Computed values

RaMn2Sb2 [I4/mmm] was studied in r²SCAN+rVV10, where its distance to the convex hull equals 0.0 meV atom⁻¹, its cohesive energy per atom equals 3.55 eV atom⁻¹, its volumetric mass density equals 6.71 g/cc and its formation energy E_f calculated with spin–orbit coupling (SOC) equals -0.708 eV atom⁻¹.
C22H16Cl4CuS18 [P-1] was studied in r²SCAN+rVV10, where its distance to the convex hull equals 200 meV atom⁻¹, its cohesive energy per atom equals 4.41 eV atom⁻¹ and its volumetric mass density equals 1.98 g/cc.
Within r2SCAN, Rb4CaPu3O12 [Im-3m] is found to have a distance to the convex hull of 0.0 meV atom⁻¹, a cohesive energy per atom of 5.09 eV atom⁻¹, a volumetric mass density of 6.83 g/cc and a formation energy E_f calculated with spin–orbit coupling (SOC) of -2.713 eV atom⁻¹.
Within r²SCAN+rVV10, Tl2MnSnTe4 [I-42m] is found to have a distance to the convex hull of 0.0 meV atom⁻¹, a cohesive energy per atom of 3.09 eV atom⁻¹, a volumetric mass density of 7.07 g/cc and a formation energy E_f calculated with spin–orbit coupling (SOC) of -0.349 eV atom⁻¹.